Simulation summary

With r²SCAN+rVV10, we obtain for Zn2TeSe (space group P3m1) (at 300 K) a phonon frequency below which 50% of the heat is carried of 43 cm⁻¹ and a phonon frequency below which 90% of the heat is carried of 82 cm⁻¹.
Calculations on Tb₄FeCr₃O₁₂ (space group P2₁/c) with r²SCAN+rVV10 yield an E_f of -3.20 eV/atom.
Calculations on YScO₃ (space group R-3) with GW (G0W0@r²SCAN) yield a computed smallest direct gap of 7.02 eV, a quasiparticle renormalization factor Z at the VBM of 0.77, a quasiparticle weight at the conduction band minimum of 0.82, a computed Eg (with SOC) of 6.97 eV and a computed direct band gap with SOC of 7.01 eV. In experiments on YScO3 (phase not stated), the band gap is 5.8 eV (film, co-sputtered on Ge).
Calculations on Pt12ZnSn3 (space group P4/mmm) with DFT (r2SCAN) yield an intraband plasma frequency of 2.21 eV, a root-mean-square Fermi velocity of 2.52 ×10⁵ m/s, a bulk resistivity × electron mean free path of 27.7 ×10⁻¹⁶ Ω m², a minimum unscreened plasma frequency of 1.30 eV, a maximum plasma energy ħω_p of 2.55 eV and a best-axis ρλ of 21.7 ×10⁻¹⁶ Ω m².